| crystal | space group | system | theory | remark | result |
|---|---|---|---|---|---|
| monoclinic ZnHg₂Se₃ (zinc mercury selenide) | No. 8 | - | GGA-PBEsol | - | bulk modulus K 55 GPa |
| ZrCuSiAs-type LaZnAsO | - | H at an interstitial site (Hᵢ), in the growth environment that most promotes this defect | r2SCAN with HSE06 band edges | - | E_f(q = +1, E_F = E_VBM) 1.21 eV; E_f(q = -1, E_F = E_VBM) 2.86 eV |
| Ti2Nb2Mo3 | C2/m | - | r²SCAN | - | modulus of the niobium nuclear quadrupole coupling e²Qq/h 11.6 MHz; frequency of the uppermost Nb NQR line 1.91 MHz |
| 4H-silicon carbide | - | Al-Si pair (Al_Si–Si_C) | HSE06 | shallow levels aren't counted | minimum stable defect charge q -1 e |
| ZB gallium arsenide | - | Ga-Si pair (Ga_As–Si_As) | HSE06 | - | net magnetic moment of the defect with charge 0 1 Bohr magnetons; net magnetic moment of the defect with charge -1 0 Bohr magnetons; net magnetic moment of the defect with charge -2 1 Bohr magnetons; net magnetic moment of the defect with charge -3 0 Bohr magnetons |
| triclinic Hf₂ON₂ | No. 1 | - | r²SCAN | - | V/N 12.5 Å^3/atom |
| Ag2In2TeSe3 | C2 | - | r2SCAN+rVV10 | - | zz component of the Ag electric-field-gradient tensor in its principal axis system 2.39 ×10²¹ V/m²; η_Q(Ag) 0.48; zz component of the In electric-field-gradient tensor in its principal axis system 0.65 ×10²¹ V/m²; η_Q(In) 0.32; modulus of the indium nuclear quadrupole coupling e²Qq/h 12.2 MHz; frequency of the uppermost In NQR line 2.02 MHz |
| orthorhombic KCuPaTe₃ (potassium copper protactinium telluride) | No. 63 | - | HSE06 | - | calculated E_gap 1.76 eV |
| orthorhombic SbClOF₈ | No. 33 | - | r2SCAN+rVV10 | - | mass density 3.46 g cm⁻³; E_compound − E_competing phases -25 meV atom⁻¹; cohesive energy per atom 2.95 eV per atom |
| rhombohedral Tl₂CdPbBr₆ (thallium cadmium lead bromide) | No. 146 | - | MS0 | - | calculated minimum direct band gap 2.933 eV |
| orthorhombic RbNa₂AgS₂ (rubidium sodium silver sulfide) | No. 58 | - | GGA-PBEsol | - | effective mass of electrons 0.49 m_0 |
| orthorhombic Y-Rh-Ga compound Y₂Rh₂Ga | No. 71 | - | r²SCAN | - | DOS at the Fermi level 0.50 per eV per atom |